PBEsol run on MnPdS2 [R-3m], (10-10) surface, 5.4 Å film finished: electron work function = 5.38 eV
r²SCAN+U run on (10-1) monoclinic MoNb9O25 surface [C2, No. 5], top layer O, then Nb, O (out of NbO), a half layer of O, Nb (out of NbO), O, O and O finished: electron work function = 3.70 eV
r2SCAN run on (110) cubic MnFe2Si surface [Fm-3m, No. 225] finished: electron work function = 4.71 eV
r2SCAN run on (100) orthorhombic CuAu3 surface [Pmmn, No. 59], t_film = 11.6 Å finished: electron work function = 5.10 eV
r2SCAN run on (110) cubic GaSc3N surface [Pm-3m, No. 221] finished: electron work function = 2.69 eV
r2SCAN run on (001) orthorhombic Ga8Pt3Tm3 surface [Immm, No. 71] finished: electron work function = 4.02 eV
r2SCAN run on (100) tetragonal ZnCa2SbN surface [P4/mmm, No. 123], top layer CaSb, then CaZnN finished: electron work function = 3.87 eV
AM05 run on V2ZnN [P63/mmc], (10-10) surface, 9.9 Å film finished: electron work function = 3.48 eV
r2SCAN run on (010) triclinic Cu3La8O16 surface [P1, No. 1], top layer 2 O, then La finished: electron work function = 4.41 eV
r2SCAN run on (111) tetragonal ReW surface [P4/nmm, No. 129] finished: electron work function = 4.37 eV
r2SCAN run on (111) cubic W3Nb surface [Pm-3n, No. 223] finished: electron work function = 4.10 eV
r2SCAN run on (110) monoclinic BiLuO4 surface [C2/c, No. 15], top layer O, then Bi finished: electron work function = 5.25 eV
r2SCAN run on (310) cubic Ga4Cr surface [Im-3m, No. 229], NSP calculation finished: electron work function = 3.91 eV
r2SCAN run on (0001) hexagonal InCuNd surface [P-62m, No. 189], top layer Cu2In3, then Nd3Cu finished: electron work function = 4.24 eV
r²SCAN+rVV10 run on (103) tetragonal Eu4As2O surface [I4/mmm, No. 139], top layer a half layer of Eu, then As finished: electron work function = 2.50 eV
r2SCAN run on (210) orthorhombic NiVGe surface [Pnma, No. 62], top layer Ge, then V finished: electron work function = 4.75 eV
r2SCAN run on Ti2GaAl4Ge [C2/m], (001) surface finished: electron work function = 4.44 eV
r2SCAN run on SrRuO3 [C2221], (001) surface, ending in half a plane of SrO over O and Ru finished: electron work function = 3.84 eV [experiment: SrRuO3 (perovskite, Pnma): work function = 5.2 eV]
r2SCAN run on (01-18) rhombohedral Zr3LaC2N2 surface [R-3m, No. 166] finished: electron work function = 2.64 eV
r2SCAN run on Mn3Co3Ge2As [P-62m], (20-21) surface finished: electron work function = 4.36 eV
r2SCAN run on (100) cubic Laves phase Ir2Ho surface, top layer Ho, then 2 Ir finished: electron work function = 3.30 eV
r2SCAN run on (110) cubic AlWTi2 surface [Fm-3m, No. 225] finished: electron work function = 4.53 eV
r2SCAN run on (001) tetragonal Au3BaGe surface [P4/nmm, No. 129], top layer a half layer of Ba, then Au finished: electron work function = 2.52 eV
r2SCAN run on ScFe2 [Fd-3m], (111) surface, ending in half a plane of Fe over Sc finished: electron work function = 3.14 eV